Simulation summary

With AM05, we obtain for AuNi3 (space group Pm-3m) (remark: another spin order may be lower) a magnetic moment of 1.60 μB/formula unit.
With r²SCAN+U, we obtain for potassium chromium fluoride (K3Cr4F12) (space group P1) a total spin moment per formula unit of 15.00 μB.
With PBE, we obtain for Mn3S4 (space group Fd-3m) (remark: not the ground state) a total magnetic moment of 12.04 μB per formula unit.
With r²SCAN+U, we obtain for nickel perrhenate (NiRe2O8) (space group P-3m1) (remark: the magnetic order is undecided) a total spin moment of 2.00 μB per formula unit.
Calculations on ZrOTe (space group P4/nmm) with r2SCAN yield a total magnetic moment of 0.00 μB/formula unit.
Calculations on Na2UGeSe4 (space group P2/m) with r²SCAN+rVV10 yield a magnetic moment of 0.00 μB per formula unit.
Calculations on lanthanum bismuth tungsten oxide (LaBi15W8O48) (space group P1) with r²SCAN+rVV10 yield a total magnetic moment of 0.00 μB/formula unit.
Calculations on vanadium selenide (V3Se2) (space group I4/mmm) with r²SCAN+rVV10 (remark: the magnetic order is undecided) yield a total spin moment per formula unit of 0.00 μB.
Calculations on lithium indium telluride (LiInTe2) (space group P-4m2) with r²SCAN+rVV10 yield a magnetic moment per formula unit of 0.00 μB.
With PBEsol, we obtain for Zr2PdPt6Au (space group C2/m) a magnetic moment of 0.00 μB/formula unit.
With LDA, we obtain for ruthenium manganese sulfide (RuMnS4) (space group Cmmm) (remark: not the ground state) a magnetic moment of 1.18 μB per formula unit.
With PBE, we obtain for lanthanum rhodium arsenide (LaRhAs) (space group I41md) a magnetic moment of 0.00 μB/formula unit.
With r2SCAN, we obtain for CsK(ClO4)2 (space group R-3m) a net magnetic moment of 0.00 μB per formula unit.
Calculations on intermetallic RaBaBi (space group I4/mmm) with r²SCAN+rVV10 yield a magnetic moment of 0.00 μB per formula unit.
Calculations on Al2SbAs (space group I-42d) with HSEsol yield a net magnetic moment of 0.00 μB/formula unit.
Calculations on zinc selenate (ZnSeO4) (space group Pnma) with r²SCAN+rVV10 yield a total spin moment of 0.00 μB/formula unit.
Calculations on gallium(III) sulfide (Ga2S3) (space group R-3m) with HSE06+D3 yield a magnetic moment of 0.00 μB per formula unit.
Calculations on CdPo (space group F-43m) with r2SCAN yield a total spin moment per formula unit of 0.00 μB.
With MS2, we obtain for D03 Fe3Ga a magnetic moment per formula unit of 2.37 μB.
With r2SCAN, we obtain for intermetallic FeCo4Ga (space group C2/m) a magnetic moment per formula unit of 9.90 μB.
Calculations on Fe5Ga3 (space group Cmmm) with r2SCAN yield a net magnetic moment of 13.05 μB per formula unit.
Calculations on cesium hexachloroniobate(V) (CsNbCl6) (space group P63mc) with r²SCAN+rVV10 yield a total magnetic moment per formula unit of 0.00 μB.
Calculations on NbCo3Al2 (space group P4/mmm) with r2SCAN yield a net magnetic moment of 0.00 μB per formula unit.
Calculations on lithium nickel germanide (LiNiGe) (space group P4/nmm) with PBEsol yield a total spin moment of 0.00 μB/formula unit.
With HSE06, we obtain for CrTaV2O6 (space group R3) a magnetic moment per formula unit of 0.00 μB.
With r2SCAN, we obtain for intermetallic YSc4Mg5 (space group P4/mmm) a magnetic moment per formula unit of 0.31 μB.
Calculations on thorium beryllium gallium boride (ThBeGa2B) (space group I4mm) with r2SCAN yield a total spin moment of 0.00 μB per formula unit.
Calculations on intermetallic Ru4Co5Ni (space group P-6m2) with r2SCAN (remark: another spin order may be lower) yield a net magnetic moment of 9.62 μB per formula unit.
With r2SCAN, we obtain for SrEu(HF2)2F2 (space group P4mm) (remark: the magnetic order is undecided) a total spin moment per formula unit of 7.0 μB.
Calculations on Tl5SbO4 (space group P2/m) with optB86b-vdW yield a magnetic moment per formula unit of 0.00 μB.
Calculations on silver cobalt palladium arsenide (AgCoPd2As2) (space group P-4m2) with HISS (remark: another spin order may be lower) yield a net moment of 2.32 μB/formula unit.
With r²SCAN+U, we obtain for MnVO3 (space group Cc) (remark: the magnetic order is undecided) a net moment per formula unit of 1.0 μB.